We ran GGA-PBE on Pt2Mo-type VNi2 [Immm, No. 71] and found that its unit cell volume (Z = 2) is 68.76 Å³.
When fluorite-type cobalt disilicide is calculated with r²SCAN, the volume of the unit cell (12 atoms) is 150.1 Å³.
We ran r²SCAN+rVV10 on BeMnSiTe4 [I-4, No. 82] and found that its volume of the conventional unit cell is 405.6 Å³, its number of formula units Z is 2 and its volume per atom is 28.97 Å³.
When PbGeH8 [Amm2, No. 38] is calculated with DFT-LDA, the unit cell volume is 184.5 Å³ and the number of atoms in the cell is 20.
We ran GGA-PBEsol on Li2TaNbO6 [R-3] and found that its volume of the conventional unit cell (hexagonal axes) is 316.8 Å³, its number of atoms in the cell is 30 and its volume per atom is 10.56 Å³.
We ran DFT-LDA on In6P5As [Pmm2] and found that its unit-cell volume (12 atoms) is 304.0 Å³ and its volume per atom is 25.33 Å³.
When Rb3WTe4 [Cmcm] is calculated with r²SCAN+rVV10, the conventional cell volume (32 atoms) is 1349 Å³ and the volume per atom is 42.16 Å³.
We ran r²SCAN on Hf4BN3 [R-3m, No. 166] and found that its volume of the unit cell (hexagonal axes) is 292.6 Å³ and its number of atoms in the cell is 24.
We ran MACE-MPA-0 (machine-learned potential) on Li2LaYS4 [I-4m2, No. 119] and found that its unit-cell volume (16 atoms) is 355.3 Å³.
When ScAl3C3 [P63/mmc] is calculated with HSE, the unit cell volume (Z = 2) is 161.3 Å³.
We ran PBE+D3(BJ) on Mo2S2SeTe [P3m1] and found that its volume of the unit cell is 116.3 Å³, its number of formula units Z is 1 and its volume per atom is 19.39 Å³.
When La2ScGaO6 [Fm-3m] is calculated with r²SCAN, the volume of the unit cell is 498.8 Å³ and the number of formula units Z is 4.